Calculated properties

* rutile tin dioxide, conduction-band electrons: r2SCAN with spin–orbit coupling Seebeck coefficient (1e+18 cm⁻³ doping, 600 K) -390 μV/K, Seebeck coefficient (1e+19 cm⁻³ doping, 600 K) -201 μV/K, Seebeck coefficient (1e+20 cm⁻³ doping, 600 K) -64 μV/K
* In<sub>2</sub>Sc(010) surface (Cmmm): r2SCAN workfunction 3.86 eV
* rock-salt lead selenide (Fm-3m): revPBE+D3 shear modulus (isotropic average) 29.9 GPa, polycrystalline Young's modulus E 75.2 GPa, Poisson's ratio (polycrystalline average) 0.259, second-order elastic constant C<sub>11</sub> 142 GPa, second-order elastic constant C<sub>12</sub> 7.0 GPa, second-order elastic constant C<sub>13</sub> 7.0 GPa; vs experiment: shear modulus 25.9 GPa (clausthalite), Young's modulus 64.3 GPa (polycrystal, resonant ultrasound spectroscopy), Poisson's ratio 0.28, C11 124 GPa (cubic), C12 19 GPa (300 K)
* ordered LaGe<sub>0.5</sub>Si<sub>0.5</sub> (Amm2): r2SCAN EFG tensor eigenvalue V<sub>zz</sub> for Ge -10.7 ×10²¹ V/m², η<sub>Q</sub>(Ge) 0.54, absolute value of the nuclear quadrupole coupling constant of germanium 50.9 MHz, highest ν<sub>NQR</sub>(Ge) 8.29 MHz, EFG tensor eigenvalue V<sub>zz</sub> for Si -3.59 ×10²¹ V/m², η<sub>Q</sub>(Si) 0.78
* PdSe(100) [P4<sub>2</sub>/mbc] covered by Te(10-10) [P3<sub>1</sub>21]: r2SCAN+rVV10 work of separation W<sub>sep</sub> 0.66 J/m², d<sub>min</sub> (film–substrate) 2.59 Å, potential step due to the interface dipole -0.81 eV
* Ni2BiS (I-42d): r2SCAN imaginary part of the dielectric constant due to interband transitions at 0.5 eV 44, imaginary part of the dielectric constant due to interband transitions at 0.75 eV 45, imaginary part of the dielectric constant due to interband transitions at 1 eV 40, imaginary part of the dielectric constant due to interband transitions at 1.25 eV 41, imaginary part of the dielectric constant due to interband transitions at 1.5 eV 28, imaginary part of the dielectric constant due to interband transitions at 2 eV 20
* VRh6Sb (P4/mmm): r2SCAN number of 3d electrons per vanadium atom in filled states 3.7, DOS-weighted average of E − E<sub>F</sub> over occupied V 3d states -2.44 eV, number of 4d electrons per rhodium atom in filled states 8.2, DOS-weighted average of E − E<sub>F</sub> over occupied Rh 4d states -2.94 eV, number of 5s electrons per antimony atom in filled states 1.5, DOS-weighted average of E − E<sub>F</sub> over occupied Sb 5s states -10.43 eV
* Fm-3m NaF(100) on Pnnm FeSe2(001), fit 3: r2SCAN+rVV10 work of separation W<sub>sep</sub> 0.307 J/m², d<sub>min</sub> (film–substrate) 2.04 Å, potential step due to the interface dipole -1.18 eV
* thallium formate (Pnna), N on the O site, in equilibrium with the competing phases the host would decompose into: r2SCAN with HSE06 band edges defect formation energy at the valence band maximum (q = +1) 1.83 eV, defect formation energy at the valence band maximum (q = 0) 2.82 eV, defect formation energy at the valence band maximum (q = -1) 4.64 eV
* Sc<sub>4</sub>GeBr<sub>6</sub> (Pbam): r2SCAN+rVV10 scandium 3d density of states at the Fermi energy per eV per scandium atom 0.99, germanium 4s density of states at the Fermi energy per eV per germanium atom 0.001, germanium 4p density of states at the Fermi energy per eV per germanium atom 0.035, bromine 4p density of states at the Fermi energy per eV per bromine atom 0.040
* ZnO/Mg<sub>0.3125</sub>Zn<sub>0.6875</sub>O heterojunction on GaN(0001): HSE06 with spin–orbit coupling (remark: this method failed a lab check: barrier for holes) band offset VBM(first layer) − VBM(second layer) 0.265 eV
* CaNiF6 (R-3), at 300 K: r2SCAN+U heat-carrier mean free path (median) 6.3 nm, median group velocity of heat-carrying phonons 2.8 km s⁻¹, median lifetime of heat-carrying phonons 2.1 ps